| compound | space group | functional | result |
|---|---|---|---|
| Ba3Sn5 | Cmcm | PBEsol | volume of the unit cell 1077 Å³; number of atoms in the cell 32 |
| ZrMoSe2Te2 | P-6m2, No. 187 | rVV10 | unit-cell volume (6 atoms) 154.0 Å³ |
| tin monocarbide | R3m, No. 160 | GAM | cell volume (hexagonal axes) 2782 Å³; number of atoms in the cell 168 |
| indium bismuth selenide (In2BiSe) | R-3m, No. 166 | HSE06 | unit cell volume (hexagonal axes, Z = 3) 330.8 Å³ |
| sodium magnesium bromide (NaMgBr3) | P-6c2, No. 188 | r2SCAN+rVV10 | unit-cell volume 268.2 Å³; number of atoms in the cell 10; volume per atom 26.82 Å³ |
| potassium lithium copper fluoride (KLi4Cu3F12) | Im-3, No. 204 | r2SCAN | unit cell volume (40 atoms) 414.0 Å³ |
| KIBr2 | R-3m, No. 166 | r2SCAN | unit cell volume (hexagonal axes) 584.2 Å³; number of formula units Z 3; volume per atom 48.69 Å³ |
| ordered Rb0.5Li0.5TaO3 | R32, No. 155 | MACE-MPA-0+D3(BJ) (machine-learned potential) | conventional cell volume (hexagonal axes) 374.7 Å³; number of atoms in the cell 30 |
| rubidium lanthanum magnesium arsenide (RbLaMg7As6) | R3, No. 146 | r2SCAN | conventional cell volume (hexagonal axes, Z = 3) 1098 Å³ |
| B19 WIr | - | PBEsol | cell volume V (4 atoms) 58.82 Å³ |
| ordered GaP0.4As0.4Sb0.2 | R3m, No. 160 | PBEsol | unit cell volume (hexagonal axes, 30 atoms) 681.7 Å³ |
| MgHfZrZn intermetallic | P4mm, No. 99 | r2SCAN | cell volume 80.62 Å³; number of formula units Z 1 |